According to r²SCAN, Ag1 Pd1 S4 V2 (P-3m1, no. 164) has a DOS at the Fermi level of 0.44 per eV per atom.
At the r2SCAN+rVV10 level, wurtzite mercuric selenide shows a L* (CIELAB colour) of 62, an a* of 0.00, a CIELAB b* of -1 and a colour coordinate C* (CIELAB) of 1.